Simulation summary

When AlInHgTe4 [I-4, No. 82] is calculated with r2SCAN, the volume of the unit cell (14 atoms) is 481.5 Å³. We ran PBEsol on Cu3NbTi [I4mm, No. 107] and found that its volume of the unit cell (Z = 2) is 136.5 Å³. We ran r2SCAN on Al2TeO6 [Pbcn, No. 60] and found that its volume of the conventional unit cell is 341.3 Å³, its number of formula units Z is 4 and its volume per atom is 9.480 Å³. When K3Ce2DySe6 [C2/m] is calculated with r2SCAN+rVV10, the volume of the unit cell is 724.8 Å³, the number of formula units Z is 2 and the volume per atom is 30.20 Å³. We ran r2SCAN on CuPt2TiLa [I-4m2, No. 119] and found that its cell volume is 193.2 Å³ and its number of atoms in the cell is 10. We ran r2SCAN+rVV10 on RhCuRb2Br6 [Fm-3m, No. 225] and found that its cell volume V (Z = 4) is 1076 Å³. When C15 Fe2Zr [Fd-3m, No. 227] is calculated with SevenNet-0 (machine-learned potential), the unit cell volume is 350.3 Å³ and the number of atoms in the cell is 24. We ran r2SCAN+rVV10 on Ag8PbMg25In6Te40 [P-4] and found that its cell volume (80 atoms) is 2680 Å³. When AlIn5P4Sb2 [P3m1, No. 156] is calculated with r2SCAN, the conventional cell volume is 333.0 Å³ and the number of atoms in the cell is 12. When Al5PtMg [P4/mmm, No. 123] is calculated with r2SCAN+rVV10, the volume of the unit cell (7 atoms) is 119.8 Å³ and the volume per atom is 17.12 Å³. We ran r2SCAN on NiTi3H4 [P4/mmm, No. 123] and found that its cell volume V is 69.52 Å³ and its number of atoms in the cell is 8. When InGa2AlSb4 [R3m] is calculated with PBEsol, the cell volume (hexagonal axes, 24 atoms) is 725.1 Å³. We ran PBEsol on SnVN2 [R-3m] and found that its unit-cell volume (hexagonal axes) is 141.3 Å³, its number of atoms in the cell is 12 and its volume per atom is 11.77 Å³. When CoCu2LaBa2O7 [Pmmm, No. 47] is calculated with r2SCAN, the cell volume V is 180.7 Å³, the number of atoms in the cell is 13 and the volume per atom is 13.90 Å³. When thiospinel manganese thiochromite is calculated with vdW-DF3-opt2, the unit cell volume is 986.7 Å³, the number of atoms in the cell is 56 and the volume per atom is 17.62 Å³. When SnMgLa [I4/mmm, No. 139] is calculated with r2SCAN, the conventional cell volume (Z = 4) is 347.9 Å³ and the volume per atom is 28.99 Å³. We ran PBEsol on beryllium telluride [P42/mnm, No. 136] and found that its conventional cell volume is 185.1 Å³ and its number of atoms in the cell is 8. When cubic perovskite NbBaO3 [Pm-3m, No. 221] is calculated with SevenNet-l3i5 (machine-learned potential), the cell volume V is 71.70 Å³, the number of atoms in the cell is 5 and the volume per atom is 14.34 Å³. When Li3Mg2Cr3Si4O16 [C2/m] is calculated with r2SCAN+U, the cell volume V (56 atoms) is 511.3 Å³ and the volume per atom is 9.130 Å³. When Sn3SrBa2O9 [P4/mmm, No. 123] is calculated with rigid-ion Morse (force field), the cell volume (15 atoms) is 207.7 Å³. When Ag8Ni [I4/mmm] is calculated with HSE06, the volume of the conventional unit cell (18 atoms) is 303.5 Å³. We ran r2SCAN on Li4MnVP3O12 [P1] and found that its unit-cell volume is 468.1 Å³ and its number of atoms in the cell is 42. We ran r2SCAN on In5Fe2Y4 [P2/m, No. 10] and found that its unit cell volume (11 atoms) is 264.6 Å³. When ZrIn7Lu27N35 [R3, No. 146] is calculated with r2SCAN, the cell volume (hexagonal axes) is 2753 Å³ and the number of formula units Z is 3.